crystal & space group & case & method & remark & computed band gap [eV] & measured \\
\hline
Sc4Pd2AgIn & R-3m & -0.5% biaxial strain in the (11-20) plane & PBEsol & - & 0.00 & - \\
Hf4Fe & I4/m & (100) surface, 3.8 Å film & MGGAC & - & 0.00 & - \\
Na3TbY2Te6 & #12 & - & HSE06 & 4f levels left out & 1.80 & - \\
(100) Ga2Al3PAs4 surface & #44 & 8.0 Å slab & PBEsol & - & 1.01 & - \\
LaIrS & #198 & - & r²SCAN & - & 0.29 & - \\
KNaPbHgCl6 & #146 & - & HSE06 & - & 3.12 & - \\
TlAlSiO4 & #62 & - & r²SCAN & - & 3.95 & - \\
RhSn2 & #225 & biaxially strained by -2% in the (001) plane & WC & - & 0.00 & unstrained RhSn2 (C16, I4/mcm): band gap = 0 eV (a metal, no gap) \\
Ho2HgO4 & C2/m & - & r²SCAN & 4f levels left out & 2.87 & - \\
Rb3Dy2YS6 & #12 & - & HSE06 & 4f levels left out & 3.22 & - \\
Ba2Ag5LaSe5S & #8 & biaxially strained by +1% in the (010) plane & TASK & - & 2.18 & - \\
Fr2Se & - & thin (110)-oriented layer, thickness ≈ 15 Å, Cs substituted for the outermost Fr & HSE12 & - & 2.34 & - \\
YRhBi2 & #139 & - & r2SCAN+rVV10 & - & 0.00 & - \\
CsVBr6 & #12 & - & r²SCAN & - & 0.50 & - \\
MgSc2Te4 & #12 & - & HSE06 & - & 1.30 & - \\
Fe3S4 & R-3m & on the lattice of Bi3S4 & rVV10 & - & 0.00 & - \\
RhAl2 & #225 & - & HSE06 & - & 0.00 & - \\
BaCaAu4Sn2 & #166 & - & HSE06 & - & 0.00 & - \\
NaH3Se2O6 & P21/c & - & GW (G0W0@r2SCAN) & - & 7.34 & optical gap = 4.95 eV (α, single crystal, 293 K, optical absorption edge) \\
BiSnF5 & C2/m & - & r2SCAN+rVV10 & - & 3.72 & - \\
CsRbZnF5 & Pmmm & - & HSE06 & - & 1.66 & - \\
ScYTl2Te3S & #6 & - & HSE06 & - & 1.29 & - \\
Cd6S5Se & R3m & - & HSE06 & - & 1.75 & - \\
LiCuInAlTe4 & #82 & uniaxial [110] strain of +3%, laterally clamped & HSE06 & - & 1.96 & - \\
TiNb2B6 & R-3m & - & LDA & - & 0.00 & - \\
GdMoB4 & Pbam & - & r²SCAN & - & 0.09 & - \\
Ca2SnPb3Te6 & C2 & - & GW (G0W0@r2SCAN) & - & 1.31 & - \\
Zr4AuInN2 & #187 & - & r²SCAN & - & 0.00 & - \\
K2YAcTe4 & #10 & - & HSE06 & - & 2.19 & - \\
hexagonal GeSb4Te7 & - & shear strain of +3% between the [0001] and [1-100] directions & HSE06 & - & 0.54 & GeSb4Te7 (amorphous): optical gap = 0.5 eV (film, optical transmission) \\
Ni0.5Zn1.5P2O7 & C2/m & random alloy & HSE06 & - & 5.23 & - \\
Rb2Na2BaBi2 & #166 & - & HSE06 & - & 0.66 & - \\